Calculated properties

| Formula | Space group | System | lab value | Method | Remark | Result |
|---|---|---|---|---|---|---|
| CdI2-type PdTe2 | - | at 3 GPa | - | DFT-PBEsol | - | relative volume change -3.916 % |
| cubic Ir2Si | Fm-3m | - | - | DFT-r2SCAN | - | total magnetic moment per atom 0.00 Bohr magnetons per atom |
| tetragonal GeSnO2 | P4mm | - | - | rev-vdW-DF2 | - | volume 16.0 Å3/atom |
| orthorhombic PdK2Sb2 | Cmcm | - | - | r²SCAN+rVV10 | - | density 4.44 g/cm3; decomposition energy (negative if stable) -12 meV atom⁻¹; cohesion energy 2.95 eV/atom |
| tetragonal Co2PO4F | I41/amd | - | - | r²SCAN+rVV10 | - | density 4.30 g/cm3; cohesion energy 5.22 eV/atom |
| Mn4B6O13 | I-43m | - | - | r²SCAN+U | - | bulk modulus B 183 GPa |
| ZnZrF6 | R-3 | - | - | r²SCAN+U | - | total magnetic moment per atom 0.00 Bohr magnetons per atom |
| (11-20) rhombohedral MgS2 surface | R-3m | 9.8 Å film | - | DFT-r2SCAN | doubtful: it includes the strain energy of another functional's geometry | surface energy per unit area 0.68 J m-2 |
| AcOBr | P4/nmm | - | - | DFT-r2SCAN | - | total magnetic moment per atom 0.00 Bohr magnetons per atom |
| orthorhombic RhCrSb | Pnma | - | - | DFT-r2SCAN | - | enthalpy of formation -0.25 eV/atom |
| delafossite AlCuO2 | R-3m | - | thermal conductivity = 3.5 W/(m K) (delafossite, 298 K, bulk material) | PET-OMAD-S (machine-learned potential) | - | lowest optical-branch frequency at the BZ center (negative for an imaginary mode) 142.3 1/cm; mean κ_lat (T = 300 K) 47.56 W/m·K; κL (⊥ c, 300 K) 43.36 W/m·K; lattice thermal conductivity parallel to c (300 K) 55.97 W/m·K; average κL at room temperature (isotopically pure) 48.16 W/m·K |
| triclinic MnF4 | P-1 | - | MnF4 (phase not stated): formation enthalpy = -1108 kJ/mol (298 K) | DFT-HSE06 | - | enthalpy of formation -2.27 eV/atom |